First-principles data

According to r2SCAN meta-GGA, TiFeZn (I4mm) has a bulk modulus B0 of 115 GPa. According to r2SCAN meta-GGA, La2Co3NiP4 (P-4m2) has a bulk modulus B0 of 143 GPa. At the r²SCAN+rVV10 level, BTe (R3̄m) shows a bulk modulus B0 of 41 GPa. According to r²SCAN+rVV10, Ca₂AgBiSe₄ (P2/m) has a bulk modulus B0 of 59 GPa. According to r²SCAN+rVV10, SrLa₂Te₃ (Immm) has a bulk modulus B0 of 52 GPa. At the r²SCAN+rVV10 level, K₅Ba₂Te₃ (R3m) shows a bulk modulus B0 of 5 GPa. According to r²SCANh, L10 NbIr has a bulk modulus B0 of 286 GPa. When NbIr (P4/mmm) is measured, the bulk modulus is 301 GPa (CuAu type). At the r2SCAN meta-GGA level, RhCuZn₂ (P4/mmm) shows a bulk modulus B0 of 167 GPa. At the r2SCAN meta-GGA level, Y₂Si (C2/m) shows a bulk modulus B0 of 62 GPa. According to r2SCAN meta-GGA, MgSnSe2 (R-3m) has a bulk modulus B0 of 59 GPa. According to r2SCAN meta-GGA, Y₄SnSbS₂ (P2/m) has a bulk modulus B0 of 70 GPa. According to r2SCAN meta-GGA, Cs₂Zr₆TiTa₂C₆Bi₄ (R3̄) has a bulk modulus B0 of 46 GPa. According to PET-OMat-S (machine-learned potential), Co₄NiAg (Amm2) has a bulk modulus B0 of 163 GPa. At the r2SCAN meta-GGA level, KCaGd₄YO₅Cl₆ (P3) shows a bulk modulus B0 of 28 GPa. According to r2SCAN meta-GGA, Li₂GeO₃ (C2/c) has a bulk modulus B0 of 127 GPa. At the PET-MAD-S 1.6 (machine-learned potential) level, SrInF6 (Fm-3m) shows a bulk modulus B0 of 45 GPa. At the r²SCAN+U level, CaTa₄O₁₁ (P6₃22) shows a bulk modulus B0 of 189 GPa. At the r²SCAN+rVV10 level, Ra₂Ca₂Bi₂O (I4/mmm) shows a bulk modulus B0 of 39 GPa. At the r²SCAN+rVV10 level, Ba₂RuZnN (P4/mmm) shows a bulk modulus B0 of 62 GPa. At the r2SCAN meta-GGA level, ordered La₄Ge₂.₅Si₀.₅ (I4̄) shows a bulk modulus B0 of 52 GPa. According to r2SCAN meta-GGA, Mn₁₂Ge₅ (I4/m) has a bulk modulus B0 of 73 GPa. At the r²SCAN+rVV10 level, AuTeSe (P2/c) shows a bulk modulus B0 of 46 GPa. According to r2SCAN meta-GGA, ilmenite-type LiTaO₃ has a bulk modulus B0 of 93 GPa. Experimentally, LiTaO3 (R3c) has a bulk modulus of 124.6 GPa (single crystal, 298 K, constant E, Reuss value from measured single-crystal elastic constants). At the rVV10 level, Si₃Te₄ (R3̄m) shows a bulk modulus B0 of 35 GPa.